Simulation summary

According to r2SCAN, Mo₆V₅Hf (Immm, #71) has a calculated electronic band gap E_g with SOC included of 0.00 eV.
According to HSE06, a configurationally random alloy of Ag₁.₀₈₃Cu₁.₉₁₇PSe₄ (Pmn2₁, #31) has a calculated electronic band gap E_g with SOC included of 1.12 eV.
At the r2SCAN level, Pt₂Mg₂Ge (C2/c, #15) shows a calculated electronic band gap E_g with SOC included of 0.00 eV.
At the HSE06 level, a random alloy of SrW0.75Mo0.25O4 (I41/a) shows a calculated electronic band gap E_g with SOC included of 5.45 eV.
According to r2SCAN, Sn₄Ru (I4/mmm, #139) has a calculated electronic band gap E_g with SOC included of 0.00 eV.
At the r2SCAN level, GaZn₂Ir₄Zr (P4/mmm, #123) shows a calculated electronic band gap E_g with SOC included of 0.00 eV.
At the HSE06 level, Sc₂Mn₃Te₃O₁₈ (R32, #155) shows a calculated electronic band gap E_g with SOC included of 3.94 eV.
Measurements on AgGaTe2 (I-42d) find a band gap of 1.32 eV (chalcopyrite, direct). According to dielectric-dependent hybrid r2SCAN, AgGaTe2 (I-42d) has a calculated band-gap energy with spin-orbit effects included of 1.18 eV.
According to HSE06, a configurationally random alloy of MgSe₀.₃₇₅Te₀.₆₂₅ (P6₃mc, #186) has a calculated electronic band gap E_g with SOC included of 2.90 eV and a calculated bowing parameter b of the energy gap of 1.66 eV.
At the HSE06 level, a configurationally random alloy of Ti₀.₈₈₁Ge₀.₁₁₉O₂ (P4₂/mnm, #136) shows a calculated electronic band gap E_g with SOC included of 3.43 eV.
Measurements on Bi2Pd (I4/mmm) find a band gap of 0 eV (β, a metal, no gap). At the r2SCAN+rVV10 level, tetragonal Bi₂Pd shows a calculated electronic band gap E_g with SOC included of 0.00 eV.
According to r2SCAN, Hf₄Se (I-42d, #122) has a calculated electronic band gap E_g with SOC included of 0.00 eV.
At the r2SCAN level, Ir₄MnTi₅ (P4/mmm, #123) shows a calculated electronic band gap E_g with SOC included of 0.00 eV.
At the r2SCAN level, Au₃Pd₆Mn (Pbam, #55) shows a calculated electronic band gap E_g with SOC included of 0.00 eV.
At the HSE06 level, AgAuSe (C2/m) shows a calculated electronic band gap E_g with SOC included of 0.00 eV.
According to r2SCAN+rVV10, YCmSe₃ (Cmcm, #63) has a calculated electronic band gap E_g with SOC included of 0.77 eV.
According to r2SCAN, NiW₄Zr₉ (P6₃/mmc, #194) has a calculated electronic band gap E_g with SOC included of 0.00 eV.
At the HSE06 level, Ba2CuAuAs2 (P-6m2) shows a calculated electronic band gap E_g with SOC included of 0.00 eV.
At the r2SCAN level, AuCu₃Ba₂As₄ (P-4m2, #115) shows a calculated electronic band gap E_g with SOC included of 0.00 eV.
At the r2SCAN level, IrNi₂Mn (I-4m2, #119) shows a calculated electronic band gap E_g with SOC included of 0.00 eV.
At the HSE06 level, SrCaMg2Sn2 (P3m1) shows a calculated electronic band gap E_g with SOC included of 0.00 eV.
According to r2SCAN, Pt7GaGe2Bi2 (I4/mmm) has a calculated electronic band gap E_g with SOC included of 0.00 eV.
According to r2SCAN, InAuPd₂Sc₄ (R-3m, #166) has a calculated electronic band gap E_g with SOC included of 0.00 eV.
According to HSE06, WYN₂ (Pnma, #62) has a calculated electronic band gap E_g with SOC included of 0.00 eV.
According to r2SCAN, CrUOSe2 (C2/m) has a calculated electronic band gap E_g with SOC included of 0.00 eV.
According to r2SCAN, UAg₆F₁₂ (R-3, #148) has a calculated electronic band gap E_g with SOC included of 0.00 eV.
At the r2SCAN level, Pt₃Ge (I4/mcm, #140) shows a calculated electronic band gap E_g with SOC included of 0.00 eV.
At the r2SCAN level, AlPdAu₂ (P4/mmm, #123) shows a calculated electronic band gap E_g with SOC included of 0.00 eV.
According to HSE06, Al₂La₂CaLi₄N₆ (C2/m, #12) has a calculated electronic band gap E_g with SOC included of 3.01 eV and a ΔE vs. competing phases of 70 meV per atom.
According to r2SCAN+rVV10, In₃Tl₄NaBr₈ (R-3m, #166) has a calculated electronic band gap E_g with SOC included of 1.46 eV.
At the HSE06 level, PtGeTe (Pmn21) shows a calculated electronic band gap E_g with SOC included of 0.00 eV.
According to r2SCAN, LaCo2SbN (Cmcm) has a calculated electronic band gap E_g with SOC included of 0.00 eV.